formula; space group; case; theory; remark; result
cubic AcH₂(111)/orthorhombic K₂S₃(110) stack; -; -; r2SCAN+rVV10; -; "shortest distance across 2.80 Å; interface dipole -0.26 eV"
a-O₀.₆₆₆₇Ge₀.₃₃₃₃; -; Ti_Ge, averaged over sites, E_F = E_VBM, μ_Ti from ω-Ti and μ_Ge from elemental Ge; r2SCAN meta-GGA; "the same calculation in HSE06 failed its lab check; a learned potential made the glass"; "formation energy (charge +1) -4.19 eV; formation energy (charge 0) -4.38 eV"
tetragonal copper titanium phosphide CuTiP₂; P4/nmm, tetragonal; -; GGA-PBEsol; -; phonon-limited resistivity at 300 K 22.2 μΩ cm
rutile-type rhodium dioxide; -; -; r2SCAN meta-GGA; the magnetic order is undecided; net moment 0.24 μB/atom
rhombohedral SrBa₂TeO₆; R-3, rhombohedral; -; r2SCAN meta-GGA; -; distance to the next valence band 0.04 eV
monoclinic Sc₄GeSe₂Te; P2/m, monoclinic; -; GGA-PBEsol; -; bulk modulus 80 GPa
Hf2O; Pnnm; -; r2SCAN meta-GGA; -; "mean Bader basin volume (Hf) 17.8 Å³; mean Bader basin volume (O) 10.1 Å³"
ThGeO4; I41/a; -; HSE06 hybrid DFT; -; computed band gap 6.13 eV
monoclinic rubidium neodymium tungsten oxide RbNdW₂O₈; C2/c, monoclinic; -; r2SCAN meta-GGA; -; bulk modulus 96 GPa
rhombohedral Ca-Y-Sc compound CaY₂Sc; R3m, rhombohedral; -; r2SCAN meta-GGA; -; states at the Fermi level 0.83 per eV per atom
Ag8Ge; I4/mmm; -; r2SCAN meta-GGA; -; "interband ε2 (3 eV) 3.5; interband ε2 (5 eV) 4.1"
monoclinic indium(III) selenide; Cc, monoclinic; T = 300 K; r2SCAN+rVV10; -; "cubic forces at classical thermal displacements percent of harmonic 19; four phonon percent of heat carrying phonons scattering 18; tunnelling percent of conductivity 4"
tetragonal Cr-Pd-Au compound CrPd₂Au; P4/mmm, tetragonal; -; r2SCAN meta-GGA; -; energy of formation -0.19 eV/atom
ZnAs; Pbca; Si on As's site; r2SCAN with HSE06 band edges; -; "transition level above valence band (0/-1) 0.01 eV; transition level below conduction band (0/-1) 0.90 eV"
triclinic ZnLiBO₃; P-1, triclinic; -; r2SCAN meta-GGA; -; "density 3.676 g/cm³; mean distance to the nearest neighbour 1.548 Å; lattice constant a 5.013 Å; lattice constant b 5.056 Å; lattice constant c 6.062 Å; mean distance from the Zn site to its 5 nearest neighbours 2.136 Å"
Pm-3m SrTiO3(110) on Cmcm Sr2Ta2O7(010); -; -; r2SCAN+rVV10; -; "work of separation 1.09 J/m²; shortest distance across 2.38 Å; interface dipole 0.261 eV"